Calculated properties

1. L11 PtPd: OFR2 density of states N(E) averaged over approximately EF ± 0.2 eV 1.926 states/eV per atom, average band velocity magnitude at EF 3.380 10⁵ m/s
2. RuAlO4 (No. 14): r²SCAN rms displacement of Al along the a axis at 298 K 0.059 Å, u_rms(Al) along b at 298 K 0.065 Å, root mean square atomic displacement (Al, ∥ c, 298 K) 0.062 Å, rms displacement of Ru along the a axis at 298 K 0.048 Å, u_rms(Ru) along b at 298 K 0.048 Å, root mean square atomic displacement (Ru, ∥ c, 298 K) 0.047 Å
3. V2BaK4S8 (No. 72): r2SCAN+rVV10 shifted to the HSE06 gap long-wavelength limit of the optical refractive index n∞ 2.27, optical dielectric constant 5.15, real refractive index (589 nm) 2.52, birefringence Δn at long wavelengths 0.070, refractive-index anisotropy at 589 nm 0.082, direct-transition absorption onset at α = 1 × 10⁴ cm⁻¹ 2.58 eV
4. Zn3CdS3Se (No. 160), applied [0001]–[11-20] shear of +3%: SCAN computed band-gap energy 1.66 eV
5. FeTiSbO6 (P-31c): r2SCAN+U mean Bader atomic volume of iron 8.0 Å³, mean Bader atomic volume of titanium 6.7 Å³, mean Bader atomic volume of antimony 8.8 Å³, mean Bader atomic volume of oxygen 12.3 Å³
6. beta2-UNa2F6: r2SCAN+U mean net atomic charge of Na from Bader analysis 0.91 e, mean net atomic charge of U from Bader analysis 2.91 e, mean net atomic charge of F from Bader analysis -0.79 e
7. Pb3O4(100) [Pbam] covered by Co(110) [Fm-3m]: r2SCAN+rVV10 d_min (film–substrate) 1.87 Å, interface dipole -0.0412 eV
8. amorphous Ge0.43Se0.4Si0.17: r2SCAN+rVV10 (remark: a learned potential made the glass; this method failed its lab check; its conductivities tend to be low) Allen-Feldman thermal conductivity at 300 K 0.226 W/(m K), thermal diffusivity at 300 K 0.152 mm²/s